Computed values

A self-trapped electron in hexagonal WSi2 (P6222, No. 180) was studied in r2SCAN (remark: no self-trapped carrier was found), where its trapping energy equals 0.00 eV.
A self-trapped hole in monoclinic ScVO2(SeO3)2 (P21/c, No. 14) was studied in r2SCAN, where its trapping energy equals 0.47 eV, its energy level above the valence band maximum equals 1.32 eV, its lattice deformation energy equals 0.85 eV and its barrier height for site-to-site hopping equals 0.18 eV.
Within r2SCAN, a self-trapped electron in Na4AgF5 (Immm) is found to have a trapping energy of 0.42 eV, a level depth from the CBM (E_CBM − E) of 1.88 eV, a lattice deformation energy of 1.46 eV and a barrier height for site-to-site hopping of 0.06 eV.
Within r2SCAN, a self-trapped electron in orthorhombic Sr2Al2O5 (Ima2, No. 46) (remark: the carrier may be free) is found to have a trapping energy of 0.60 eV, a level depth from the CBM (E_CBM − E) of 2.29 eV and a lattice deformation energy of 1.69 eV.